Calculated properties

CuPd(110)/brookite-type titanium dioxide (001) interface by r²SCAN+rVV10 => vertical distance across the interface 1.83 Å
silver(001)/lanthanum gallate (120) interface by r²SCAN+rVV10 => vertical distance across the interface 1.75 Å